DFT results

AMSET without the carriers' screening of phonons (r²SCAN's bands fitted to HSE06's, with spin-orbit coupling) run on KInTe2 (I4/mcm, #140) finished: AMSET electron drift mobility at T = 600 K = 39 cm2/V·s, n-type PF_max at 600 K calculated with AMSET = 8.4 μW/(cm K²), Seebeck coefficient calculated with AMSET at 600 K and an electron concentration of 10¹⁹ cm⁻³ = -273 μV/K, zT_max (n-type, 600 K, assumed κ_lat) = 0.32, AMSET electron mobility along the second-best axis at 600 K = 34 cm2/V·s, 1/τ_POP (electrons, pure crystal, 600 K) = 138.9 per ps